Task: estimate the DFT (r2SCAN) result for tetragonal SnZr₂Mg in I4/mmm.
Answer: Zr 4d projected DOS at the Fermi level (states/eV per Zr atom) 0.88, Sn 5s projected DOS at the Fermi level (states/eV per Sn atom) 0.007 and Sn 5p projected DOS at the Fermi level (states/eV per Sn atom) 0.15

Task: estimate the MACE-MPA-0 (machine-learned potential) result for La2CoRh2Ni in C2/m (+0.8% uniaxial strain along [010]).
Answer: volume per atom 18 Å³/atom

Task: estimate the r²SCAN+rVV10 shifted to the HSE06 gap result for monoclinic InKSiSe₂S in C2/m.
Answer: long-wavelength limit of the optical refractive index n_∞ 2.49, ion-clamped dielectric constant 6.21, n at 589 nm 2.82, Δn (long-wavelength limit) 0.111, birefringence Δn at 589 nm 0.251 and photon energy at which the direct absorption coefficient reaches 1 μm⁻¹ 2.38 eV

Q: What does DFT (r2SCAN) give for monoclinic Sn₂Au₄Ba₃ in C2/m?
A: The heat of formation is -0.8 eV/atom.

Q: What does DFT (r2SCAN) give for tetragonal NiK₃H₅ in P4/mbm?
A: The potassium 3p occupation number per atom is 6.0, the K 3p-band center vs. VBM (occupied states) is -13.99 eV, the nickel 3d occupation number per atom is 8.9, the Ni 3d-band center vs. VBM (occupied states) is -0.69 eV, the hydrogen 1s occupation number per atom is 1.4 and the H 1s-band center vs. VBM (occupied states) is -2.70 eV.

Q: What does hybrid DFT (HSE06) give for InNbO4 in F-43m (on the lattice of YNbO4)?
A: The softest optical mode frequency at q = 0 (negative if unstable) is 145.6 cm-1.

Task: estimate the DFT (r2SCAN) result for non-crystalline Co-Hf-Ni-Fe (18 at.% Hf, 17 at.% Ni and 12 at.% Fe, balance Co) (remark: a learned potential made the glass; this method failed its lab check).
Answer: lattice thermal conductivity at 300 K 0.62 W/(m K)

Q: What does r²SCAN+rVV10 with HSE06 band edges give for a film of cubic ScS(100) on tetragonal Ga₂AsP(001) [zincblende (100)] (remark: this method failed a lab check: a barrier's change between two metals on one substrate)?
A: The n-type Schottky barrier height is 1.26 eV and the p-type Schottky barrier height is 0.503 eV.